Within DFT (r2SCAN), Li8Ti12B32F (R3m) is found to have a net moment per formula unit of 0.00 μB.
Within DFT-LDA, MnFeAl4 (P4/mmm) (remark: other calculations of this phase find no net moment) is found to have a net magnetic moment of 0.90 μB per formula unit.
Within DFT (r2SCAN), RhCu2Be3 (P-3m1) is found to have a total spin moment of 0.00 μB/formula unit.
Within r²SCAN+rVV10, Sr3Sn3Bi (Cmcm) is found to have a total magnetic moment of 0.00 μB/formula unit.
Within DFT (r2SCAN), RbPr2LuRe2O12 (C2/c) (remark: 4f moments left out) is found to have a total spin moment per formula unit of 0.00 μB.
Within r²SCAN+rVV10, Fe2Ga2Te5 (C2) is found to have a net magnetic moment of 0.00 μB per formula unit.
Within r²SCAN+D4, Nb3Se2 (P-3m1) is found to have a magnetic moment of 0.00 μB per formula unit.
TiCu3 (Pm-3m) was studied in DFT (PBEsol), where its magnetic moment equals 1.04 μB per formula unit.
Cu2(NO3)4·5H2O (C2/c) was studied in r²SCAN+rVV10, where its net magnetic moment equals 0.00 μB per formula unit.
SrSb4Se4 (P-3m1) was studied in vdW-DF-cx, where its net magnetic moment equals 0.00 μB per formula unit.
Within r²SCAN+rVV10, Mn3Ni4Be2Tl (I4/mmm) is found to have a magnetic moment of 0.00 μB per formula unit.
CrMn2Cl6 (C2/m) was studied in r²SCAN+rVV10 (remark: other calculations of this phase find no net moment), where its total magnetic moment per formula unit equals 14.00 μB.
Within DFT (r2SCAN), ZrNbNi2Ge4 (P4mm) is found to have a total magnetic moment of 1.34 μB per formula unit.
Within DFT (r2SCAN), Os2Be2SiP (C2) is found to have a net moment of 0.00 μB/formula unit.
Within rVV10, U2CoPtSn (Pmc21) (remark: another spin order may be lower) is found to have a magnetic moment per formula unit of 3.30 μB.
Within DFT (PBE), GdCrF6 (Fm-3m) is found to have a net magnetic moment of 4.0 μB per formula unit.